Sc13Mg3 (space group Amm2) was studied in DFT (r2SCAN), where its average Bader volume of Sc equals 23.5 Å³ and its average Bader volume of Mg equals 24.8 Å³.
Within r²SCAN+U, CaMn2(P2O7)2 (space group P1) is found to have an average Bader volume of Ca of 13.3 Å³, an average Bader volume of Mn of 9.4 Å³, an average Bader volume of P of 2.9 Å³ and an average Bader volume of O of 16.6 Å³.
Within DFT (r2SCAN), La2Ru (space group Pnma) is found to have an average Bader volume of La of 31.3 Å³ and an average Bader volume of Ru of 33.6 Å³.